Simulation summary

thallium barium lanthanum selenide (TlBa₂LaSe₄) (P2/m, #10)
functional: r²SCAN+rVV10
hole mass (at 15° from the normal to the ab plane): 0.35 m_e
hole mass (along b): 0.40 m_e
hole mass (at 15° from a): 1.0 m_e

Ge₃C (R-3m, #166), +2.4% equibiaxial strain in (0001), other strain components zero
functional: MACE-MPA-0 (machine-learned potential)
remark: without LO-TO splitting
highest zone-center phonon frequency: 483 cm⁻¹

Bi3RuO7 (C2221)
functional: DFT (r2SCAN)
net magnetic moment: 0.00 μB per atom

silver copper fluoride (Ag₂CuF₆) (P2₁/c, #14)
functional: PBEsol+U
static dielectric constant: 7.0

Ba₂Mn₀.₅Zn₀.₅ReO₆ (Fm-3m, #225), chemically disordered alloy
functional: r²SCAN+U
formation energy: -2.54 eV per atom

PdPtCo2Ge2 (P4mm), Ga substituting for Ge (next to 4 Co, 1 Pd and 4 Pt), 1 in 8
functional: DFT (r2SCAN)
lattice constant a: 3.610 Å
lattice constant c: 6.290 Å
mean distance from the doped site to its 9 nearest neighbours: 2.513 Å
change in volume per atom: 0.382 %

LiTaRhTl intermetallic (F-43m, #216)
functional: DFT (LDA)
mean electron effective mass: 3.92 electron masses

RbCO₂N₅ (Cc, #9)
functional: at 0 K, r²SCAN+rVV10
largest clamped Pockels coefficient r: 3.18 pm/V
largest clamped n³r: 12.6 pm/V
clamped n³r over the permittivity along the field in the best direction: 2.89 pm/V

LaNbRh2Sb2 (Pmn21)
functional: DFT (r2SCAN)
electron mass (along b): 0.58 m_e
electron mass (along a): 0.63 m_e
electron mass (along c): 1.0 m_e

ThCuNO (P4/nmm, #129)
functional: DFT (r2SCAN)
mean electron effective mass: 0.33 electron masses

zinc gold oxide (ZnAu₂O₄) (I4₁/a, #88), electrons in the conduction band
functional: r²SCAN + spin-orbit coupling
remark: The undoped crystal's own electrons and holes change the coefficient by 10 μV/K or more up to 10¹⁸ per cm³ at 900 K, and the second set's often at heavier doping and lower temperature too. Those values hang on the gap, and on giving electrons and holes the same relaxation time. r2SCAN usually makes a gap too narrow. HSE06 gives these bands a gap of 2.74 eV
Seebeck coefficient at 600 K (doping 1e+18 per cm³): -786 μV/K
Seebeck coefficient at 600 K (doping 1e+19 per cm³): -588 μV/K
Seebeck coefficient at 600 K (doping 1e+20 per cm³): -390 μV/K
Seebeck coefficient at 600 K (doping 1e+21 per cm³): -194 μV/K

HP-LaPtSn
functional: DFT (r2SCAN)
highest phonon energy: 21 meV

strontium calcium sulfide (Sr₅CaS₆) (C2/m, #12), calculated at 600 K
functional: r²SCAN+rVV10
frequency below which heat is carried (50%): 53 cm-1
frequency below which heat is carried (90%): 121 cm-1

amorphous Al₀.₈₆Hf₀.₁₄O₁.₀₂₈N₀.₃₆₁
functional: r²SCAN+rVV10
remark: a learned potential made the glass
density: 4.374 g/cm³
Young's modulus: 180.701 GPa
mean coordination of the cations: 4.606
mean bond length: 1.885 Å
formation energy: -2.757 eV/atom

lanthanum yttrium antimonide (La₂YSb₂) (P4/mbm, #127), Ga substituting for Sb, 1 out of 16
functional: DFT-PBEsol
density of states within about 0.4 eV of the Fermi level: 0.884 states/eV per atom

RbTaSBr₄ (C2, #5)
functional: r²SCAN+rVV10
electron density of states mass: 1.9 m_e
effective density of conduction states at 300 K: 6.4e+19 per cm³
distance to the next conduction band: 0.53 eV
hole mass: 2.6 m_e
hole density of states mass: 6.4 m_e
effective density of valence states at 300 K: 4.1e+20 per cm³

TiV4Mo (F-43m)
functional: vdW-DF2
volume: 15.3 Å³ per atom

HfCrFeAl intermetallic (F-43m, #216)
functional: hybrid DFT (HSE06)
computed least direct gap: 1.67 eV
computed band gap with spin-orbit coupling: 1.21 eV

FrBrF₄ (Immm, #71)
functional: DFT (r2SCAN)
energy above hull: 0.0 meV/atom
density: 5.08 g/cm³
formation energy with spin-orbit coupling: -1.725 eV/atom

Ba3NiO4 (R-3c)
functional: hybrid DFT (HSE06)
volume: 18.4 Å³ per atom

sodium strontium neptunium sulfide (Na₃SrNp₂S₆) (C2/m, #12)
functional: hybrid DFT (HSE06)
computed band gap: 0.12 eV

SiSe₂ (I-42d, #122)
functional: DFT (r2SCAN)
density: 3.894 g/cm³
mean distance to the nearest neighbour: 2.289 Å
lattice constant a: 5.889 Å
lattice constant c: 9.148 Å
mean distance from Se to its 2 nearest neighbours: 2.289 Å
experiment: SiSe2 (Ibam): density 3.65 g/cm³

orthorhombic MgB₁₂C₂(1 0 1) slab, top layer MgC₂, then 4 B, from the bulk band edges
functional: hybrid DFT (HSE06)
surface electron affinity: 1.38 eV

WZnAl₂ intermetallic (Pmm2, #25)
functional: MS-PBEl
density of states within about 0.2 eV of the Fermi level: 0.419 states/eV per atom
mean Fermi velocity: 4.718 10⁵ m/s
energy relative to the I4/mmm structure: 92.13 meV/atom